* calcium scandium neptunium nitride Ca$_{2}$ScNpN$_{4}$ [P2/m, No. 10]: HSE06 computed least direct gap 1.70 eV
* Rb$_{2}$HAsO$_{4}$·2H$_{2}$O [P2$_{1}$/c, No. 14]: r2SCAN mean Bader basin volume (Rb) 26.7 Å³, mean Bader basin volume (H) 1.6 Å³, mean Bader basin volume (As) 8.3 Å³, mean Bader basin volume (O) 18.8 Å³